Calculated properties

crystal; space group; theory; result
FeB-type PtY; Pnma; DFT-HSE06; "volume of the unit cell 178.1 Å³; number of formula units Z 4"
Br2Si; Pnma; optB86b-vdW; "volume of the unit cell 387.4 Å³; number of atoms in the cell 12"
AlBi2O6Ti; P4/mmm; vdW-DF-cx; "unit cell volume 115.5 Å³; number of formula units Z 1; volume per atom 11.55 Å³"
cubic Na3Sb; Fm-3m; DFT (LDA); "volume of the conventional unit cell 390.0 Å³; number of atoms in the cell 16"
CsIr3La3Si10; Cmcm; DFT-r2SCAN; "volume of the unit cell 1499 Å³; number of atoms in the cell 68"
CoFe; Imma; EAM (force field); "volume of the conventional unit cell 181.6 Å³; number of atoms in the cell 16"
Ba2ZnWO6; Fm-3m; PET-OMat-S (machine-learned potential); "unit cell volume 562.7 Å³; number of formula units Z 4"
AlCu2InRh2Zr2; P-4m2; DFT-r2SCAN; conventional cell volume (8 atoms) 128.8 Å³
TaNb3AsN3; Pmm2; DFT-HSE06; "cell volume (8 atoms) 98.59 Å³; volume per atom 12.32 Å³"
LiMgInTe3; C2221; HSE06+D3; "cell volume V 748.8 Å³; number of atoms in the cell 24"
BiF3; Fm-3m; DFT-PBEsol; volume of the unit cell (16 atoms) 184.4 Å³
Ti5RhPt2; P-4m2; DFT-r2SCAN; "volume of the conventional unit cell 123.1 Å³; number of atoms in the cell 8"